Simulation summary

With r2SCAN, we obtain for Mg2Pt [Pnma] a unscreened plasma energy of free electrons of 6.19 eV, a least unscreened plasma energy over polarisations of 5.82 eV, a lowest plasmon of 8.72 eV, a plasmonic quality −ε1/ε2 at 633 nm of 1.1, a sunlight absorbed by an opaque piece of 27 % and a daylight through a 10 nm film of 31 %.
With r2SCAN+rVV10, we obtain for MoSSe monolayer (S side down)/TaC(100) a unrelaxed work of separation of 0.731 J/m², a spacing of 2.94 Å, a work function of the contact of 3.64 eV and a change of vacuum level on adding the sheet of 0.237 eV.
Calculations on Pt8Cu2Sb [C2/m] with r2SCAN yield a states at Fermi level with spin-orbit coupling of 0.78 per eV per atom.
Calculations on Ti4Co2Al5 [P2/m] with r2SCAN yield a resistivity times mean free path along worst axis of 57.1 ×10⁻¹⁶ Ω m².
With r2SCAN+rVV10, we obtain for Ba3ScP3 [Pnma] a distance to the next valence band of 0.00 eV.
Calculations on Sr2CdAsP [Cmc2_1] with r2SCAN+rVV10 yield an energy above hull of 0.0 meV/atom, a cohesive energy of 3.50 eV/atom and a density of 4.73 g/cm³.
Calculations on BiAlS3 [P2_1/c] (at a temperature of 300 K) with r2SCAN+rVV10 yield a median speed (heat carriers along the best direction) of 1.4 km/s and a median lifetime (heat carriers along the best direction) of 18 ps.
Calculations on KCO2N3 [P2_1/c] with r2SCAN yield an energy of formation of -0.32 eV per atom.
With r2SCAN, we obtain for ZrTa5C6 [C2/m] a phonon-limited resistivity at 300 K along the best direction in r2SCAN of 21.08 μΩ cm.
Calculations on MgCoZn11 [C2/m] with r2SCAN yield a states at the Fermi level per eV per atom of its element (Co 3d) of 1.20 and a states at the Fermi level per eV per atom of its element (Zn 3d) of 0.008.
With r2SCAN+rVV10, we obtain for C22H18CuLu2N2O18 [P-1] a field gradient Vzz (N) of -5.81 ×10²¹ V/m², a field gradient's asymmetry (N) of 0.09, a quadrupole coupling size (N) of 2.87 MHz, a highest NQR line (N) of 2.22 MHz, a field gradient Vzz (Lu) of 5.83 ×10²¹ V/m² and a field gradient's asymmetry (Lu) of 0.48.
Calculations on SnGe3S8 [C2/m] with PET-MAD-S 1.6+D3(BJ) (machine-learned potential) (remark: without LO-TO splitting) yield a top optical phonon of 410 cm⁻¹.
Calculations on Ru(CO)6(BF4)2 [I4/m] with r2SCAN+rVV10 yield an elastic constant (C16) of -0.6 GPa.
With r2SCAN+rVV10, we obtain for LaErTe3 [Cmcm] a volume of 33.0 Å³ per atom.
With r2SCAN, we obtain for Sr2HfSnO6 [C2/m] a lowest optical phonon at the zone centre (negative if imaginary) of 65.32 cm⁻¹, a mean electronic relative permittivity of 3.931 and a long-wavelength refractive index (mean over directions) of 1.983.
With r2SCAN, we obtain for BiMoO4F [C2/m] an electrons per atom (filled shells, O 2p) of 4.8, a band centre from the valence band top (filled shells, O 2p) of -2.22 eV, an electrons per atom (filled shells, F 2p) of 5.6 and a band centre from the valence band top (filled shells, F 2p) of -2.69 eV.